Simulation summary

r2SCAN+rVV10 run on SnTe2S6 [P-3, trigonal] finished: volumetric mass density = 4.12 g/cc, energy relative to competing phases = 36 meV/atom, cohesion energy = 3.13 eV atom⁻¹
DFT-PBE run on intermetallic La5Au2Sn [I4/mcm, tetragonal] finished: volumetric mass density = 8.04 g/cc, energy relative to competing phases = 14 meV/atom, cohesion energy = 4.45 eV atom⁻¹, electronic DOS g(E_F) = 1.27 per eV per atom
r2SCAN+rVV10 run on zinc manganese sulfide ZnMn4S5 [I-4m2, tetragonal] finished: volumetric mass density = 3.58 g/cc, energy relative to competing phases = 5 meV/atom, cohesion energy = 4.16 eV atom⁻¹
DFT-r2SCAN run on intermetallic SrIn2 [P6_3/mmc, hexagonal] finished: volumetric mass density = 5.90 g/cc, energy relative to competing phases = -104 meV/atom, cohesion energy = 2.82 eV atom⁻¹, electronic DOS g(E_F) = 0.10 per eV per atom
DFT-r2SCAN run on monazite-type LaAsO4 [P2_1/c, monoclinic] finished: volumetric mass density = 5.53 g/cc, energy relative to competing phases = -186 meV/atom, cohesion energy = 5.64 eV atom⁻¹
r2SCAN+rVV10 run on copper thallium aluminum phosphide CuTl2AlP2 [Ibam, orthorhombic] finished: volumetric mass density = 7.23 g/cc, cohesion energy = 3.47 eV atom⁻¹, electronic DOS g(E_F) = 0.107 per eV per atom
DFT-r2SCAN run on lithium iron bromide Li2FeBr4 [Cmmm, orthorhombic] finished: volumetric mass density = 3.99 g/cc, energy relative to competing phases = 6 meV/atom, cohesion energy = 3.17 eV atom⁻¹
DFT-r2SCAN run on lithium indium selenide LiInSe2 [R-3m, rhombohedral] finished: volumetric mass density = 5.35 g/cc, energy relative to competing phases = 65 meV/atom, cohesion energy = 3.24 eV atom⁻¹; vs measured: LiInSe2 (orthorhombic, Pna21): density 4.47 g/cm³
r2SCAN+D4 run on (POBr3)(Br2) [P2_1/m, monoclinic] finished: volumetric mass density = 3.11 g/cc
DFT-r2SCAN run on intermetallic SrIn8 [I4/mmm, tetragonal] finished: volumetric mass density = 6.77 g/cc, energy relative to competing phases = 54 meV/atom, cohesion energy = 2.51 eV atom⁻¹, electronic DOS g(E_F) = 0.45 per eV per atom
DFT-r2SCAN run on rubidium hafnium fluoride Rb2HfF6 [Fm-3m, cubic] finished: volumetric mass density = 4.52 g/cc, energy relative to competing phases = 51 meV/atom, cohesion energy = 5.11 eV atom⁻¹
DFT-PBE run on W2MnB2 [P4/mbm] finished: volumetric mass density = 13.83 g/cc, energy relative to competing phases = -17 meV/atom, cohesion energy = 7.06 eV atom⁻¹, electronic DOS g(E_F) = 0.44 per eV per atom
r2SCAN+rVV10 run on PbSiO4 [I4_1/amd, tetragonal] finished: volumetric mass density = 7.20 g/cc, cohesion energy = 5.15 eV atom⁻¹
r2SCAN+rVV10 run on sodium rhenium bromide Na2ReBr6 [Fm-3m, cubic] finished: volumetric mass density = 4.50 g/cc, cohesion energy = 3.07 eV atom⁻¹
DFT-r2SCAN run on lithium chromium ruthenium oxide LiCr2RuO6 [R3, rhombohedral] finished: volumetric mass density = 5.26 g/cc, energy relative to competing phases = 50 meV/atom, cohesion energy = 5.13 eV atom⁻¹
DFT-r2SCAN run on BiSbS2I2 [Pm, monoclinic] finished: volumetric mass density = 4.81 g/cc, energy relative to competing phases = 40 meV/atom, cohesion energy = 2.60 eV atom⁻¹